r2SCAN predicts that yttrium metaborate [Ibam] has a shear modulus of 64.0 GPa, a Young's modulus of 169 GPa, a Poisson ratio of 0.32, a density of 3.69 g/cm³, a hydrostatic bulk modulus of 149 GPa and a universal anisotropy index of 1.7.
r2SCAN predicts that TiCuGe2 [P4/nmm] has a shear modulus of 76.3 GPa, a Young's modulus of 191 GPa, a Poisson ratio of 0.25, a density of 7.17 g/cm³, a hydrostatic bulk modulus of 126 GPa and a universal anisotropy index of 0.26.
r2SCAN predicts that Sc₄Ni₃Pd [R3̄m] has a shear modulus of 45.8 GPa, a Young's modulus of 121 GPa, a Poisson ratio of 0.33, a density of 5.93 g/cm³, a hydrostatic bulk modulus of 117 GPa and a universal anisotropy index of 0.01.
r2SCAN gives LaNbSi₃ [I4mm] a shear modulus of 45 GPa and a Young's modulus of 116 GPa.
r2SCAN predicts that SmNiIn [P-62m] has a shear modulus of 29.6 GPa, a Young's modulus of 79.9 GPa, a Poisson ratio of 0.35, a density of 8.64 g/cm³, a hydrostatic bulk modulus of 88.2 GPa and a universal anisotropy index of 1.3.
r2SCAN+rVV10 gives In₂TeSe [P6̄m2] a shear modulus of 14.5 GPa, a Young's modulus of 36.4 GPa, a Poisson ratio of 0.26, a density of 5.58 g/cm³, a hydrostatic bulk modulus of 23.2 GPa and a universal anisotropy index of 0.94.
r2SCAN predicts that BaCa₂Ga₂ [C2/m] has a shear modulus of 15.6 GPa, a Young's modulus of 39.1 GPa, a Poisson ratio of 0.26, a density of 3.45 g/cm³, a hydrostatic bulk modulus of 26.7 GPa and a universal anisotropy index of 0.69.
r2SCAN+rVV10 predicts that Mo₂TeSe₃ [P3m1] has a shear modulus of 33.8 GPa, a Young's modulus of 82.0 GPa, a Poisson ratio of 0.21, a density of 7.06 g/cm³, a hydrostatic bulk modulus of 38.1 GPa and a universal anisotropy index of 3.3.